Simulation summary

r2SCAN+SOC run on HgBeTe2 (space group Pna21) finished: valence spin splitting = 0.00 meV, valence spin splitting coefficient α = 0.07 eV Å, conduction spin splitting = 0.00 meV, conduction spin splitting coefficient α = 0.26 eV Å
r2SCAN+SOC run on Ba2CaMoO6 (space group C2/m) finished: valence spin splitting = 0.00 meV, valence spin splitting coefficient α = 0.00 eV Å, conduction spin splitting = 0.00 meV, conduction spin splitting coefficient α = 0.00 eV Å
r2SCAN+SOC run on Ba2TiSi2O8 (space group P4bm) finished: valence spin splitting = 2 meV, conduction spin splitting = 0.00 meV
r2SCAN+SOC run on K2RuO2F4 (space group C2/m) finished: valence spin splitting = 0.00 meV, valence spin splitting coefficient α = 0.00 eV Å, conduction spin splitting = 0.00 meV, conduction spin splitting coefficient α = 0.00 eV Å